* HgCdBeS3 (space group P3m1), (11-20) face, film 7.8 angstroms in thickness: HSE06 conduction band minimum below the vacuum level 3.9 eV
* SiC (space group R3m), sheet, 3 layers: r2SCAN+rVV10 (remark: doubtful) conduction band minimum below the vacuum level 2.8 eV; vs measured: SiC (6H, P63mc): surface electron affinity = 3.45 eV
* β-V2O5, (10-2) face, top layer a half layer of O, then O (out of VO), O, V, V (out of VO), a half layer of O and O, from the bulk band edges: HSE06 conduction band minimum below the vacuum level 7.0 eV; vs measured: V2O5 (Pmmn): surface electron affinity = 6.46 eV
* Pb2MgSSe2 (space group Imm2), (100) face, film 6.1 angstroms in thickness: HSE06 conduction band minimum below the vacuum level 4.1 eV
* GaAgSeS (space group Cc), (11-1) face, top layer Ag, then S, from the bulk band edges: HSE06 conduction band minimum below the vacuum level 4.3 eV
* CrCa3N3 (space group Cmcm), (010) face, top layer Ca, then Ca2N3, from the bulk band edges: r²SCAN (remark: The ionisation energy lies outside the usual range, so it may be wrong) conduction band minimum below the vacuum level 1.1 eV
* Sn3Sr4O10 (space group I4/mmm), (001) face, top layer O, then Sr, from the bulk band edges: r²SCAN conduction band minimum below the vacuum level 2.1 eV
* AlIn2Sb3 (space group I-4m2), (100) face, top layer AlIn2Sb3, then AlIn2Sb3, from the bulk band edges: r2SCAN+rVV10 conduction band minimum below the vacuum level 4.1 eV
* AlSb (space group F-43m), (110) face, top layer AlSb, then AlSb, from the bulk band edges: HSE06 conduction band minimum below the vacuum level 3.5 eV; vs measured: surface electron affinity = 3.65 eV (single crystal, (110) face, photoelectric threshold minus gap)
* InCuTeS (space group I212121), (011) face, top layer a half layer of S, then Cu, from the bulk band edges: HSE06 conduction band minimum below the vacuum level 4.7 eV
* Mo3S2SeTe3 (space group Cm), ultrathin sheet, 2 monolayers: LDA (remark: doubtful) conduction band minimum below the vacuum level 4.7 eV
* AlNiLa3S7 (space group P63), (10-10) face, top layer S, then 2 Ni, from the bulk band edges: r²SCAN conduction band minimum below the vacuum level 4.6 eV